First-principles data

NaYHg$_{4}$O$_{4}$ in C2/m | DFT (r2SCAN) | density 9.20 g/cm3 | decomposition energy (negative if stable) 12 meV atom⁻¹ | cohesive energy (E$_{coh}$) 3.24 eV atom⁻¹
Zr4Al3C6 in R3m | DFT (r2SCAN) | density 5.22 g/cm3 | decomposition energy (negative if stable) 205 meV atom⁻¹ | cohesive energy (E$_{coh}$) 6.63 eV atom⁻¹ | density of states at the Fermi level 0.11 per eV per atom
LuNiGa4 in Cmcm | DFT (r2SCAN) | density 8.70 g/cm3 | decomposition energy (negative if stable) -2 meV atom⁻¹ | cohesive energy (E$_{coh}$) 3.90 eV atom⁻¹ | density of states at the Fermi level 0.27 per eV per atom
TaMoC$_{2}$ in P$\bar{3}$m1 | DFT (PBEsol) (remark: without LO-TO splitting) | maximum zone-center phonon frequency (no LO-TO splitting) 667 1/cm
TiSe3 in Pmmn, temperature: 600, doping: 21 | scattering in proportion to the density of states in r2SCAN with spin-orbit coupling | S (n-type, 10²¹ cm⁻³, 600 K, 1/τ ∝ DOS) -89 μV K⁻¹ | Seebeck coefficient α with DOS-proportional scattering at a p-type doping level of 10²¹ cm⁻³ and 600 K 41 μV K⁻¹
K2PtP2 in Cmcm, gap: HSE06, wavelength: 589, thickness: 500 | r2SCAN+rVV10 with independent particles and HSE06's gap | ε$_{∞}$ (IPA) 8.53
LuSn$_{2}$NbO$_{6}$ in I4/m | DFT (r2SCAN) | ΔH$_{f}$ -2.34 eV atom⁻¹
PbHCl in P4/nmm | PET-OMAD-S (machine-learned potential) | cell volume per atom 18.6 A^3/atom
RaPb$_{2}$F$_{6}$ in P$\bar{3}$m1 | hybrid DFT (HSE06) | theoretical band gap 6.07 eV
ThCr2Si2-type BaPd2As2 in I4/mmm | DFT (PBEsol) | softest optical mode frequency at q = 0 (negative if unstable) -32.72 1/cm
CuSeCN (cuprous selenocyanate) in P6$_{3}$mc | r2SCAN+D4 | smallest separation ΔE$_{min}$ to the next band for near-edge hole states 0.00 eV | lowest hole effective mass in any crystal direction 0.76 mₑ | maximum eigenvalue of the hole effective-mass tensor 0.88 mₑ | splitting between the top two valence bands at the VBM 0.00 eV
W$_{2}$BeB$_{3}$ in Pmm2, wavelength: 633, thickness: 10 | PBEsol, from the optical spectrum | ω$_{p}$,intra 6.80 eV